Simulation summary

orthorhombic RhAg2Zn3 (#65)
functional: r²SCAN
unscreened plasma energy of the conduction electrons: 6.08 eV
minimum Drude plasma frequency over polarization directions: 5.39 eV
lowest bulk plasmon energy: 11.17 eV
−ε′/ε″ (633 nm): 0.84
fraction of incident sunlight absorbed by an opaque specimen: 32 %
luminous transmittance of a 10 nm thick film: 39 %